Calculated properties

Formula & Symmetry & Theory & Result \\
\hline
Sc4AsS2 & Cmcm & MACE-MPA-0 (machine-learned potential) & cell volume V (Z = 4) 540.1 Å³ \\
chalcopyrite lithium gallium diselenide & - & MACE-MPA-0 (machine-learned potential) & cell volume V (Z = 4) 387.0 Å³; volume per atom 24.19 Å³ \\
calciborite (calcium metaborate) & #56 & r²SCAN & cell volume V 579.0 Å³; number of formula units Z 8 \\
Li2CaSiO4 (lithium calcium orthosilicate) & #121 & rigid-ion Morse (force field) & cell volume V (16 atoms) 167.2 Å³; volume per atom 10.45 Å³ \\
In4B & #12 & r²SCAN & cell volume V (Z = 24) 2761 Å³ \\
AgCu2Sn & #11 & PET-OMAD-S (machine-learned potential) & cell volume V (Z = 2) 122.4 Å³ \\
La2NbAg & #13 & r²SCAN & cell volume V 1367 Å³; number of formula units Z 12; volume per atom 28.48 Å³ \\
CeRu2P2 & #139 & r²SCAN & cell volume V (10 atoms) 161.6 Å³; volume per atom 16.16 Å³ \\